{"formula": "dimercury(I) monofluorophosphate", "sg": "Ibam", "xc": "HSE06", "ion-clamped dielectric constant": 3.41, "n": 1.85, "birefringence": 0.341, "sub-bandgap reflectance": 0.089, "electronic polarizability [Å³ per formula unit]": 13.2}
{"formula": "Sr2SiN2", "sg": "Cmce", "xc": "r2SCAN", "average QTAIM charge of Sr [e]": 1.46, "average QTAIM charge of Si [e]": 1.41, "average QTAIM charge of N [e]": -2.16}
{"formula": "sodium tellurate(VI)", "sg": "Pbcn", "xc": "HSE06", "calculated band gap Eg [eV]": 3.89}
{"formula": "dicalcium germanate", "sg": "Pnma", "case": "Li-for-Ca substitution (Li_Ca), 4a site at (0, 0, 0)", "xc": "HSE06", "remark": "further charges may be stable", "(0/1+) level relative to the valence band maximum [eV]": 0.67, "(0/1+) level's depth below the conduction band minimum [eV]": 4.82, "(1-/0) level relative to the valence band maximum [eV]": 1.07, "(1-/0) level's depth below the conduction band minimum [eV]": 4.43}
{"formula": "Al1 Ni1 Sc1", "sg": "Pnma", "xc": "r2SCAN", "orbital-resolved DOS at EF for Sc 3d (eV⁻¹ per Sc atom)": 0.54, "orbital-resolved DOS at EF for Ni 3d (eV⁻¹ per Ni atom)": 0.26, "orbital-resolved DOS at EF for Al 3p (eV⁻¹ per Al atom)": 0.34}
{"formula": "Ga2 O5 Ti1", "sg": "C2/c", "case": "calculated at 300 K", "xc": "r2SCAN", "constant-volume volumetric heat capacity ρc_v [MJ/(m³ K)]": 3.06, "third-order anharmonic force in classically sampled thermal configurations as a percent of the harmonic force": 14}
{"formula": "rock-salt NaBr", "sg": "Fm-3m", "case": "+3.38% shear strain between [110] and [001]", "xc": "PET-OMAD-S (machine-learned potential)", "elastic strain energy [meV per atom]": 0.876, "shear component of the stress tensor [GPa]": 0.318}
{"formula": "stannite-type copper cobalt tin sulphide", "xc": "r2SCAN+D4", "remark": "the highest of several in any direction; with PBEsol+U's ε∞", "LO phonon frequency at Γ [1/cm]": 351}
{"formula": "Mg4ZnAl", "sg": "I422", "xc": "BLYP+SOC", "E_form [eV/atom]": -0.09}
{"formula": "Cd2 Na3 O6 Ru1", "sg": "C2/m", "xc": "r2SCAN+SOC", "magneto-crystalline anisotropy energy density K_MCA [MJ/m³]": 0.28, "magnetocrystalline anisotropy (MCA) [meV per magnetic atom]": 0.26}
{"formula": "ordered Mg0.5Hg0.5Se", "sg": "P-4m2", "xc": "r2SCAN+rVV10 shifted to the HSE06 gap", "long-wavelength index of refraction": 2.54, "ion-clamped dielectric constant": 6.45, "refractive index n (λ = 589 nm)": 2.81, "birefringence in the long-wavelength limit": 0.027, "double refraction for 589 nm light": 0.028, "threshold energy for direct absorption of 1 per micrometer [eV]": 1.54}
{"formula": "Cs1 Tl1 (0 0 1) surface", "sg": "Fddd", "case": "top layer Cs, then Cs and 2 Tl", "xc": "r2SCAN", "perpendicular relaxation of the outermost cesium atoms away from the slab's central plane [Å]": -0.31}